According to WC, SrScAu2Ga2 (space group P-3m1) has a conventional cell volume (6 atoms) of 127.7 Å³ and a volume per atom of 21.29 Å³.
At the PET-OMAD-S (machine-learned potential) level, Si3CSn2 (space group Cm) shows a unit-cell volume of 240.7 Å³ and a number of atoms in the cell of 12.